Calculated properties

At the DFT-PBEsol level, Co4 Nb2 Si4 Ta1 Ti1 [Pmm2] shows a mean nearest-neighbour (NN) distance of niobium for a coordination number of 12 of 2.643 angstrom. At the DFT (r2SCAN) level, Ga4 O8 Sn1 [C2/m] (T = 600 K) shows a median free path of the heat carriers of 21 nm, a v$_{median}$ of heat-carrying phonons of 3.3 km s⁻¹ and a median lifetime of heat-carrying phonons of 6.3 ps. At the hybrid DFT (HSE06) level, Ca1 F2 Sr1 [R$\bar{3}$m] shows a calculated VBM–CBM gap of 0.00 eV. According to DFT (r2SCAN), Au1 Li3 Na2 O4 [C2/m] has a distance to the convex hull of 24 meV per atom, an E$_{coh}$ of 3.66 eV per atom, a crystallographic density D$_x$ of 4.62 g/cm3 and a formation energy E$_f$ calculated with spin–orbit coupling (SOC) of -1.501 eV per atom. According to r2SCAN with HSE06 band edges, Fe on Mg's site in wolframite-type MgWO4 [P2/c] (remark: further charges may be stable) has a transition level ε(3+/2+) measured down from the CBM of 4.12 eV, a transition level ε(2+/+) measured down from the CBM of 4.09 eV, a transition level ε(+/0) measured from the VBM of 3.06 eV and a transition level ε(+/0) measured down from the CBM of 1.79 eV. At the r2SCAN+rVV10 level, As1 Cs1 Te2 [P2$_1$/c] shows a magnitude of the As quadrupole coupling constant of 82.1 MHz and a maximum arsenic nuclear quadrupole resonance (NQR) frequency of 44.8 MHz. At the hybrid DFT (HSE06) level, Cd3 S1 Se4 Sn2 [R3m] shows a ΔE$_f$ of -0.52 eV per atom. According to PET-OMat-S (machine-learned potential), KNaTeBr6 [P312] (+1% uniaxial strain along [11-20], other dimensions held) has a strain energy of 0.198 meV per atom and an applied uniaxial stress (σ > 0 for tension) of 0.158 GPa. At the DFT (r2SCAN) level, Co2 Hf1 Zn1 [Fm$\bar{3}$m] shows a highest spin moment in any atom-centred sphere of 1.18 μ_B. According to DFT-PBEsol, Nb1 P2 Ti1 [R3m] has an elastic Debye temperature θ$_D$ of 538.2 K. At the hybrid DFT (HSE06) level, Li1 Nb2 O5 [Cmmm] shows a ΔE$_f$ of -2.56 eV per atom. According to r2SCAN+rVV10, the (010) face of Ba1 Bi2 La1 S6 [P2$_1$/c] (terminated by BaS over BaS, from the bulk band edges) has a surface electron affinity χ of 3.14 eV.